{"formula": "Bi2Sb2Po2Te", "sg": "R-3m", "xc": "r2SCAN", "net spin moment [μB/atom]": 0.00}
{"formula": "CoPd7", "sg": "Fm-3m", "xc": "r2SCAN", "net spin moment [μB/atom]": 0.57}
{"formula": "Nb3As4", "sg": "I-43d", "xc": "r2SCAN+rVV10", "net spin moment [μB/atom]": 0.00}
{"formula": "Mn3FeRu2Ni3Ga3", "sg": "Imm2", "xc": "optB88-vdW", "net spin moment [μB/atom]": 1.01}
{"formula": "2H-LiNbSe2", "sg": "P63/mmc", "xc": "r2SCAN+rVV10", "net spin moment [μB/atom]": 0.00}
{"formula": "WRe2N", "sg": "P-6m2", "xc": "r2SCAN", "net spin moment [μB/atom]": 0.00}
{"formula": "FeCoPd3Ge3", "sg": "P-31m", "xc": "r2SCAN", "net spin moment [μB/atom]": 0.00}
{"formula": "La2Co2GaC", "sg": "Immm", "xc": "r2SCAN", "net spin moment [μB/atom]": 0.00}
{"formula": "CaPd2Cu3", "sg": "P6/mmm", "xc": "r2SCAN", "net spin moment [μB/atom]": 0.00}
{"formula": "K2Zn3Sb3", "sg": "P63/mcm", "xc": "r2SCAN+rVV10", "net spin moment [μB/atom]": 0.00}
{"formula": "ZrAsS", "sg": "Immm", "xc": "r2SCAN+rVV10", "net spin moment [μB/atom]": 0.00}
{"formula": "MnCu5Sb", "sg": "P4/mmm", "xc": "HSE06", "net spin moment [μB/atom]": 0.67}